DFT results

compound & space group & method & remark & result \\
\hline
iron oxide Fe2O5 & C2/m & HSE06 & not the ground state; doubtful & unit cell volume 149.5 Å³; number of formula units Z 2; volume per atom 10.68 Å³ \\
LuPb2SbO6 & P4/mmm & PBEsol & - & cell volume V (Z = 1) 141.8 Å³ \\
SeTe2 & P63mc & HSE06+D3 & - & unit cell volume 180.9 Å³; number of formula units Z 2 \\
vanadium molybdenum oxide V2Mo3O12 & Pbcn & r²SCAN+U & - & cell volume V (Z = 4) 1129 Å³ \\
CeIr2Al intermetallic & R-3m & r2SCAN & - & unit-cell volume (hexagonal axes, 36 atoms) 634.3 Å³ \\
cesium osmium oxide Cs5OsO6 & C2/m & r2SCAN & - & unit cell volume 526.8 Å³; number of formula units Z 2 \\
LaTi2NiPd intermetallic & I4mm & MACE-MPA-0 (machine-learned potential) & - & unit-cell volume 197.6 Å³; number of atoms in the cell 10 \\
cesium bismuth antimonide CsBiSb & C2/m & r²SCAN+rVV10 & - & volume of the unit cell (Z = 4) 558.2 Å³ \\